DFT results

| Crystal | Space group | Functional | R(450 nm) [%] | R(550 nm) [%] | R(633 nm) [%] | R(650 nm) [%] |
|---|---|---|---|---|---|---|
| ZrRhPtGa | I-4m2 | DFT (r2SCAN) | 52 | 57 | 55 | 54 |
| Y2IrAg | P4/mmm | DFT (r2SCAN) | 33 | 41 | 48 | 51 |
| LaRhGa6 | P4/mmm | DFT (r2SCAN) | 53 | 54 | 58 | 58 |
| ScPt2Zn2Ga2 | R-3m | DFT (r2SCAN) | 49 | 51 | 51 | 51 |
| Nb2PtSe4S2 | C2/m | r2SCAN+rVV10 | 38 | 37 | 36 | 35 |
| LiSn | P2/m | DFT (r2SCAN) | 76 | 75 | 73 | 73 |
| Ti4AuSi4 | C2/m | DFT (r2SCAN) | 43 | 50 | 52 | 52 |
| Ti8CO4 | P-4m2 | DFT (r2SCAN) | 58 | 60 | 62 | 62 |